A P$_{S}$ center in Pt$_{3}$Rb$_{2}$S$_{4}$ (Fmmm) was studied in r²SCAN+rVV10 with HSE06 band edges, where its ZPL energy for electron capture by the 0 charge state equals 1.45 eV, its E$_{rel}$ (e⁻ capture at q = 0) equals 0.32 eV, its average phonon energy for electron capture in charge state 0 equals 15 meV, its lower bound on the HR factor for electron capture at charge 0 equals 21.1, its classical barrier for nonradiative electron capture in the 0 charge state equals 0.99 eV and its luminescence band maximum for radiative capture of an electron by the defect with charge 0 equals 1.13 eV. S vacancy in La3ONS2 (C2/m) (site 4i at 0.37 0 0.52) was studied in r²SCAN with HSE06 band edges (remark: further charges may be stable), where its zero-phonon line (ZPL) for hole capture at q = +1 equals 1.73 eV, its Franck–Condon shift for hole capture at charge +1 equals 0.53 eV, its average phonon energy ⟨ħω⟩ for hole trapping at a defect of charge +1 equals 30 meV, its Huang–Rhys factor S (lower bound, hole capture, q = +1) equals 17.8, its classical energy barrier for hole capture by multiphonon emission at charge +1 equals 0.68 eV and its PL band maximum ħω_max for radiative capture of a VBM hole in charge state +1 equals 1.20 eV. Within r²SCAN+rVV10 with HSE06 band edges, a Cr$_{Cu}$ center in Cu$_{2}$BaGeSe$_{4}$ (P3$_{1}$21) is found to have a ZPL energy for electron capture by the +1 charge state of 0.99 eV, an E$_{rel}$ (e⁻ capture at q = +1) of 0.15 eV, an average phonon energy for electron capture in charge state +1 of 22 meV, a lower bound on the HR factor for electron capture at charge +1 of 6.6, a classical barrier for nonradiative electron capture in the +1 charge state of 1.20 eV and a luminescence band maximum for radiative capture of an electron by the defect with charge +1 of 0.84 eV. Within r²SCAN+rVV10 with HSE06 band edges, Be on B's site in Sn5(BF4)F9 (P21/c) is found to have a ZPL energy for electron capture by the 0 charge state of 3.21 eV, an E$_{rel}$ (e⁻ capture at q = 0) of 1.67 eV, an average phonon energy for electron capture in charge state 0 of 50 meV, a lower bound on the HR factor for electron capture at charge 0 of 33.5, a classical barrier for nonradiative electron capture in the 0 charge state of 0.35 eV and a luminescence band maximum for radiative capture of an electron by the defect with charge 0 of 1.53 eV.